crystal; symmetry; system; theory; remark; result
germanium-silicon-antimony-sulfur glass (28 at.% Ge, 6 at.% Si, 29 at.% Sb and 37 at.% S); -; -; r2SCAN+rVV10; "a learned potential made the glass; its conductivities tend to be high"; "κ_min (Cahill-Pohl, 300 K) 0.39 W/mK; Cahill-Pohl minimum thermal conductivity at high temperature 0.40 W/mK; longitudinal acoustic (LA) sound velocity vLA 3.01 km s⁻¹; shear-wave velocity VS 1.69 km s⁻¹"
NH4CH2O2N; Ibam; -; r2SCAN+rVV10; -; "ΔE_hull 0.0 meV per atom; cohesive energy 4.10 eV/atom; D_calc 1.54 g cm⁻³"
Al3NO3 glass; -; oxygen on the nitrogen site; HSE; "this method failed its lab check in oxides; a learned potential made the glass; the carrier often lies away from the defect"; "SD of the (+1/0) level above EV over sites 0.32 eV; SD of the (0/-1) level above EV over sites 0.28 eV; SD of the (+1/-1) level above EV over sites 0.25 eV"
AuV2S4; Imm2; -; r²SCAN; -; "hole effective mass along the c axis 2.2 m₀; mh* (∥ a) 5.8 m₀; mh* (∥ b) 8.9 m₀"